## ZrRuNiMg (space group No. 216)
HSE06 results
softest optical mode frequency at q = 0 (negative if unstable): 182.4 cm⁻¹

## pyrochlore Lu2Mn2O7, (111) surface
r²SCAN+U results
remark: may be polar
surface energy: 1.6 J m⁻²

## ScAl4N5 (space group Immm)
PBEsol results
direction-averaged hole mass mh (harmonic mean): 0.498 m₀
VRH shear modulus G: 193.4 GPa
Young's modulus (Voigt–Reuss–Hill average): 460.0 GPa
median of the optical transition energies: 8.015 eV
Voigt-Reuss-Hill Poisson ratio ν_VRH: 0.189

## Fe4CuZn4 (space group No. 139)
r2SCAN results
total magnetic moment per atom: 1.2 Bohr magnetons per atom

## RaLaCl4 (space group No. 15)
r²SCAN+rVV10 results
N(EF) including spin-orbit coupling: 0.06 per eV per atom

## TaV2P (space group No. 63)
r2SCAN results
calculated band gap Eg: 0.0 eV

## C-type yttria, point defect P(O)
HSE06 results
remark: further charges may be stable
(+1/-1) defect level above the top of the valence band: 3.48 eV
(+1/-1) defect level below the bottom of the conduction band: 2.18 eV

## LiMgGa10O16 (space group No. 20), wavelength: 633, thickness: 10
PBEsol results
lowest of the three principal plasma energies: 2.49 eV
middle principal plasma frequency normalised by the highest: 0.94
optical transmission window width above the lowest-energy plasmon: 3.53 eV
reflectance at 633 nm: 4 %
plasmonic figure of merit −ε′/ε″ at 633 nm: 0.00
lightness index L*: 30

## FeZr7Mo8O32 (space group C2)
r²SCAN+U results
compression modulus: 243 GPa

## CsIn3Br6 (space group No. 58), (011) surface
r²SCAN+rVV10 results
remark: may be polar
surface energy: 0.3 J m⁻²

## Cs2RbNpBr6 (space group No. 14)
r²SCAN+U results
magnetization: 0.11 T

## famatinite Cu3SbS4 (space group No. 121)
r2SCAN results
stiffness matrix element C11: 102 GPa
stiffness matrix element C12: 64.6 GPa
stiffness matrix element C13: 64.5 GPa
stiffness matrix element C33: 101 GPa
stiffness matrix element C44: 42.0 GPa
stiffness matrix element C66: 41.3 GPa